Computed values

tetragonal Ag$_{2}$InBO$_{4}$ [I$\bar{4}$] | HSE | highest vibration at Γ, without the longitudinal shift, in HSE06 849 cm⁻¹ | strength of the strongest infrared line in HSE06 2800 km/mol per formula unit | strength per volume of all the infrared lines in HSE06 58.95 km/mol per Å³ | share of the strongest infrared line in the strength of all, in HSE06 48 % | frequency of the strongest infrared line in HSE06 849 cm⁻¹